Calculated properties

r²SCAN predicts that Cu3Au-type Pt3Sn (-1% biaxial strain in the (001) plane) has a mean density of states in a window of roughly ±0.2 eV centred on EF of 0.282 states/eV per atom, a mean Fermi speed of 3.312 10⁵ m/s, an energy difference ΔE with respect to the unstrained lattice of 2.549 meV per atom and a direction-averaged in-plane stress σip (positive for tension) of -2.601 GPa. r²SCAN-L gives HfCu2Al in P63/mmc (remark: doubtful: it includes the strain energy of another functional's geometry) a formation energy from the elements of -0.33 eV per atom.